Computed values

GeLi4 (P213, no. 198) / DFT (r2SCAN) / E_form -0.3 eV/atom
AuNi2Zn (P4/mmm, no. 123), pressure: 7.5 GPa / PBEsol+DMFT / largest lasting magnetic moment of any d shell in the paramagnetic regime 0.219 μ_B / maximum equal-time d-shell moment 0.965 μ_B / quasi-particle mass in units of the bare band mass 1.872